{"formula": "NaCeP2Se6", "sg": "P2_1/c", "xc": "r2SCAN+rVV10 shifted to the HSE06 gap", "static index of refraction (electronic only)": 2.40, "high-frequency relative permittivity": 5.78, "index of refraction n for 589 nm light": 2.51, "double refraction at long wavelengths": 0.102, "Δn at 589 nm": 0.112, "Abbe number": 18}
{"formula": "CH4Co2O7P2", "sg": "C2/c", "xc": "r2SCAN+rVV10 shifted to the HSE06 gap", "static index of refraction (electronic only)": 1.64, "high-frequency relative permittivity": 2.69, "index of refraction n for 589 nm light": 1.65, "double refraction at long wavelengths": 0.009, "Δn at 589 nm": 0.011, "Abbe number": 64}
{"formula": "K2Li2PuSe4", "sg": "C2/m", "xc": "r2SCAN+rVV10 shifted to the HSE06 gap", "static index of refraction (electronic only)": 2.34, "high-frequency relative permittivity": 5.49, "index of refraction n for 589 nm light": 2.68, "double refraction at long wavelengths": 0.251, "Δn at 589 nm": 0.315, "lowest photon energy with direct absorption coefficient α_dir ≥ 1 μm⁻¹ [eV]": 1.70}
{"formula": "anorthite (CaAl2Si2O8)", "sg": "P-1", "xc": "r2SCAN shifted to the HSE06 gap", "static index of refraction (electronic only)": 1.57, "high-frequency relative permittivity": 2.46, "index of refraction n for 589 nm light": 1.58, "double refraction at long wavelengths": 0.017, "Δn at 589 nm": 0.017, "Abbe number": 75, "expt.": "refractive index = 1.584 (anorthite, at 589 nm, single listed index), size of the birefringence = 0.013 (anorthite, at 589 nm, approximate value)"}
{"formula": "PbDyAgCl6", "sg": "P-31c", "xc": "r2SCAN+rVV10 shifted to the HSE06 gap", "static index of refraction (electronic only)": 1.91, "high-frequency relative permittivity": 3.63, "index of refraction n for 589 nm light": 1.96, "double refraction at long wavelengths": 0.008, "Δn at 589 nm": 0.007, "Abbe number": 26}
{"formula": "Ho2Zn(SO4)2(TeO3)2", "sg": "P-1", "xc": "r2SCAN shifted to the HSE06 gap", "static index of refraction (electronic only)": 1.81, "high-frequency relative permittivity": 3.29, "index of refraction n for 589 nm light": 1.84, "double refraction at long wavelengths": 0.082, "Δn at 589 nm": 0.090, "Abbe number": 46}
{"formula": "NaTlNpS3", "sg": "P2_1/m", "xc": "r2SCAN+rVV10 shifted to the HSE06 gap", "static index of refraction (electronic only)": 2.53, "high-frequency relative permittivity": 6.41, "index of refraction n for 589 nm light": 2.89, "double refraction at long wavelengths": 0.099, "Δn at 589 nm": 0.232, "lowest photon energy with direct absorption coefficient α_dir ≥ 1 μm⁻¹ [eV]": 2.07}
{"formula": "KTl2TmF6", "sg": "P21/c", "xc": "r2SCAN shifted to the HSE06 gap", "static index of refraction (electronic only)": 1.65, "high-frequency relative permittivity": 2.73, "index of refraction n for 589 nm light": 1.68, "double refraction at long wavelengths": 0.011, "Δn at 589 nm": 0.012, "Abbe number": 37}
{"formula": "C9H14N2O7", "sg": "P2_1", "xc": "r2SCAN+rVV10 shifted to the HSE06 gap", "static index of refraction (electronic only)": 1.65, "high-frequency relative permittivity": 2.71, "index of refraction n for 589 nm light": 1.67, "double refraction at long wavelengths": 0.242, "Δn at 589 nm": 0.269, "Abbe number": 37}
{"formula": "PbGaF5", "sg": "I4/m", "xc": "r2SCAN shifted to the HSE06 gap", "static index of refraction (electronic only)": 1.64, "high-frequency relative permittivity": 2.69, "index of refraction n for 589 nm light": 1.66, "double refraction at long wavelengths": 0.012, "Δn at 589 nm": 0.012, "Abbe number": 50}
{"formula": "ScNbNi2Sn2", "sg": "R3m", "xc": "r2SCAN shifted to the HSE06 gap", "static index of refraction (electronic only)": 4.46, "high-frequency relative permittivity": 19.9, "index of refraction n for 589 nm light": 5.08, "double refraction at long wavelengths": 0.018, "Δn at 589 nm": 0.573, "lowest photon energy with direct absorption coefficient α_dir ≥ 1 μm⁻¹ [eV]": 1.35}
{"formula": "LiInThCl6", "sg": "P-31c", "xc": "r2SCAN+rVV10 shifted to the HSE06 gap", "static index of refraction (electronic only)": 1.80, "high-frequency relative permittivity": 3.25, "index of refraction n for 589 nm light": 1.84, "double refraction at long wavelengths": 0.001, "Δn at 589 nm": 0.003, "Abbe number": 27}
{"formula": "Li3Tl3PtO8", "sg": "R-3m", "xc": "r2SCAN shifted to the HSE06 gap", "static index of refraction (electronic only)": 2.33, "high-frequency relative permittivity": 5.41, "index of refraction n for 589 nm light": 2.53, "double refraction at long wavelengths": 0.268, "Δn at 589 nm": 0.371, "lowest photon energy with direct absorption coefficient α_dir ≥ 1 μm⁻¹ [eV]": 2.23}
{"formula": "CsNa2NpF6", "sg": "R3", "xc": "r2SCAN shifted to the HSE06 gap", "static index of refraction (electronic only)": 1.51, "high-frequency relative permittivity": 2.28, "index of refraction n for 589 nm light": 1.52, "double refraction at long wavelengths": 0.008, "Δn at 589 nm": 0.012, "Abbe number": 44}
{"formula": "Cs2SnSeS2", "sg": "C2/m", "xc": "r2SCAN+rVV10 shifted to the HSE06 gap", "static index of refraction (electronic only)": 2.02, "high-frequency relative permittivity": 4.07, "index of refraction n for 589 nm light": 2.11, "double refraction at long wavelengths": 0.163, "Δn at 589 nm": 0.202, "Abbe number": 15}
{"formula": "AgIn(SeO4)2", "sg": "R-3", "xc": "r2SCAN shifted to the HSE06 gap", "static index of refraction (electronic only)": 1.83, "high-frequency relative permittivity": 3.35, "index of refraction n for 589 nm light": 1.86, "double refraction at long wavelengths": 0.012, "Δn at 589 nm": 0.012, "Abbe number": 42}
{"formula": "RbNaZn2P2", "sg": "P-3m1", "xc": "r2SCAN shifted to the HSE06 gap", "static index of refraction (electronic only)": 2.68, "high-frequency relative permittivity": 7.20, "index of refraction n for 589 nm light": 3.08, "double refraction at long wavelengths": 0.542, "Δn at 589 nm": 0.768, "lowest photon energy with direct absorption coefficient α_dir ≥ 1 μm⁻¹ [eV]": 1.68}
{"formula": "C12H36Br8N6O2Pd3", "sg": "P-1", "xc": "r2SCAN+rVV10 shifted to the HSE06 gap", "static index of refraction (electronic only)": 1.83, "high-frequency relative permittivity": 3.36, "index of refraction n for 589 nm light": 1.89, "double refraction at long wavelengths": 0.089, "Δn at 589 nm": 0.114, "Abbe number": 18}
{"formula": "Na2Y2PaS6", "sg": "C2/m", "xc": "r2SCAN+rVV10 shifted to the HSE06 gap", "static index of refraction (electronic only)": 2.21, "high-frequency relative permittivity": 4.88, "index of refraction n for 589 nm light": 2.49, "double refraction at long wavelengths": 0.197, "Δn at 589 nm": 0.492, "lowest photon energy with direct absorption coefficient α_dir ≥ 1 μm⁻¹ [eV]": 1.91}
{"formula": "Rb2LiGdI6", "sg": "Fm-3m", "xc": "r2SCAN+rVV10 shifted to the HSE06 gap", "static index of refraction (electronic only)": 1.88, "high-frequency relative permittivity": 3.54, "index of refraction n for 589 nm light": 1.94, "Abbe number": 23, "lowest photon energy with direct absorption coefficient α_dir ≥ 1 μm⁻¹ [eV]": 3.84, "calculated energy difference ΔE (absorption onset minus band gap) [eV]": 0.08}
{"formula": "C18H17NO3S", "sg": "P-1", "xc": "r2SCAN+rVV10 shifted to the HSE06 gap", "static index of refraction (electronic only)": 1.91, "high-frequency relative permittivity": 3.66, "index of refraction n for 589 nm light": 2.04, "double refraction at long wavelengths": 0.617, "Δn at 589 nm": 0.816, "Abbe number": 7.1}
{"formula": "Mg3NiO4", "sg": "Pm-3m", "xc": "r2SCAN+U shifted to the HSE06 gap", "static index of refraction (electronic only)": 1.82, "high-frequency relative permittivity": 3.31, "index of refraction n for 589 nm light": 1.85, "Abbe number": 39, "lowest photon energy with direct absorption coefficient α_dir ≥ 1 μm⁻¹ [eV]": 5.48, "calculated energy difference ΔE (absorption onset minus band gap) [eV]": 0.40}
{"formula": "C16H36I8N4O4Pb3", "sg": "P-1", "xc": "r2SCAN shifted to the HSE06 gap with spin–orbit coupling", "static index of refraction (electronic only)": 1.99, "high-frequency relative permittivity": 3.95, "index of refraction n for 589 nm light": 2.11, "double refraction at long wavelengths": 0.162, "Δn at 589 nm": 0.220, "Abbe number": 8.7}
{"formula": "Ba2MgAs2", "sg": "P2_1/c", "xc": "r2SCAN+rVV10 shifted to the HSE06 gap", "static index of refraction (electronic only)": 2.85, "high-frequency relative permittivity": 8.11, "index of refraction n for 589 nm light": 3.60, "double refraction at long wavelengths": 0.088, "Δn at 589 nm": 0.370, "lowest photon energy with direct absorption coefficient α_dir ≥ 1 μm⁻¹ [eV]": 2.09}
{"formula": "Fr4TlCl5", "sg": "I4", "xc": "r2SCAN shifted to the HSE06 gap with spin–orbit coupling", "static index of refraction (electronic only)": 1.71, "high-frequency relative permittivity": 2.91, "index of refraction n for 589 nm light": 1.74, "double refraction at long wavelengths": 0.001, "Δn at 589 nm": 0.002, "Abbe number": 30}
{"formula": "Rb2CrMoN4", "sg": "R3", "xc": "r2SCAN shifted to the HSE06 gap", "static index of refraction (electronic only)": 3.21, "high-frequency relative permittivity": 10.3, "index of refraction n for 589 nm light": 4.79, "double refraction at long wavelengths": 0.069, "Δn at 589 nm": 0.043, "lowest photon energy with direct absorption coefficient α_dir ≥ 1 μm⁻¹ [eV]": 1.54}
{"formula": "Rb3K3Se4S2", "sg": "P-62m", "xc": "r2SCAN+rVV10 shifted to the HSE06 gap", "static index of refraction (electronic only)": 1.86, "high-frequency relative permittivity": 3.44, "index of refraction n for 589 nm light": 1.93, "double refraction at long wavelengths": 0.307, "Δn at 589 nm": 0.351, "lowest photon energy with direct absorption coefficient α_dir ≥ 1 μm⁻¹ [eV]": 4.08}
{"formula": "BaMg2Bi2", "sg": "I4/mmm", "xc": "r2SCAN shifted to the HSE06 gap with spin–orbit coupling", "static index of refraction (electronic only)": 3.72, "high-frequency relative permittivity": 13.9, "index of refraction n for 589 nm light": 4.38, "double refraction at long wavelengths": 0.366, "Δn at 589 nm": 0.732, "lowest photon energy with direct absorption coefficient α_dir ≥ 1 μm⁻¹ [eV]": 0.71}
{"formula": "Rb2Cd3Cl8", "sg": "C2/m", "xc": "r2SCAN+rVV10 shifted to the HSE06 gap", "static index of refraction (electronic only)": 1.69, "high-frequency relative permittivity": 2.84, "index of refraction n for 589 nm light": 1.71, "double refraction at long wavelengths": 0.009, "Δn at 589 nm": 0.010, "Abbe number": 40}
{"formula": "LiNpTi2O8", "sg": "C2/m", "xc": "r2SCAN shifted to the HSE06 gap with spin–orbit coupling", "static index of refraction (electronic only)": 2.31, "high-frequency relative permittivity": 5.36, "index of refraction n for 589 nm light": 2.46, "double refraction at long wavelengths": 0.130, "Δn at 589 nm": 0.166, "lowest photon energy with direct absorption coefficient α_dir ≥ 1 μm⁻¹ [eV]": 2.49}
{"formula": "Ba6Ge2NH", "sg": "P2_1/c", "xc": "r2SCAN+rVV10 shifted to the HSE06 gap", "static index of refraction (electronic only)": 3.64, "high-frequency relative permittivity": 13.2, "index of refraction n for 589 nm light": 3.41, "double refraction at long wavelengths": 0.104, "Δn at 589 nm": 0.352, "lowest photon energy with direct absorption coefficient α_dir ≥ 1 μm⁻¹ [eV]": 1.00}
{"formula": "BiInSe2", "sg": "R3m", "xc": "r2SCAN shifted to the HSE06 gap with spin–orbit coupling", "static index of refraction (electronic only)": 5.23, "high-frequency relative permittivity": 27.3, "index of refraction n for 589 nm light": 3.91, "double refraction at long wavelengths": 0.371, "Δn at 589 nm": 0.227, "lowest photon energy with direct absorption coefficient α_dir ≥ 1 μm⁻¹ [eV]": 0.29}